DFT results

DFT-r2SCAN run on Zr2CuAs [P21/m, no. 11] finished: volume = 18.0 Å³/atom
r2SCAN+rVV10 run on Cs2Cu2MgBr6 [C2/m, no. 12] finished: energy above hull = 48 meV/atom, cohesive energy = 3.19 eV/atom, density = 4.51 g/cm³
vdW-DF-cx run on HfFeIrGa [F-43m, no. 216] finished: density of states within about 0.4 eV of the Fermi level = 0.333 states/eV per atom
rVV10 run on HfZrS2Se2 [C2/m, no. 12], 2D slab, 2 layers finished: cleavage energy = 0.39 J/m2